Computed values

## UAu2 in P6/mmm, dilute Cr solute
r2SCAN meta-GGA results
remark: it replaces Au
impurity moment μ_imp: 3.7 μ_B